First-principles data

Task: estimate the LDA result for wurtzite GaN (space group P6_3mc, hexagonal).
Answer: unit cell volume (4 atoms) 44.36 Å³ and volume per atom 11.09 Å³

Task: estimate the r²SCAN result for ThCr4Al8 (space group I4/mmm, tetragonal).
Answer: cell volume V (26 atoms) 428.7 Å³

Task: estimate the r²SCAN result for Sr2MnSeO6 (space group I4/m, tetragonal) (remark: not the ground state).
Answer: unit cell volume (20 atoms) 236.0 Å³

Task: estimate the r²SCAN result for Hf4Ru3Zn (space group P4/mmm, tetragonal).
Answer: unit cell volume (8 atoms) 136.5 Å³ and volume per atom 17.06 Å³

Task: estimate the PBEsol result for Pt5Ag (space group P4/mmm, tetragonal).
Answer: volume of the conventional unit cell (6 atoms) 91.57 Å³

Task: estimate the r²SCAN+rVV10 result for Y5Bi3 (space group P6_3/mcm, hexagonal).
Answer: conventional cell volume (Z = 2) 460.2 Å³

Task: estimate the MACE-MPA-0 (machine-learned potential) result for Sr2NiO2F2 (space group I4/mmm).
Answer: cell volume 212.2 Å³, number of atoms in the cell 14 and volume per atom 15.16 Å³

Task: estimate the r²SCAN result for Ca2Cd2ZrSi3O12 (space group I41/acd).
Answer: cell volume V (Z = 8) 1859 Å³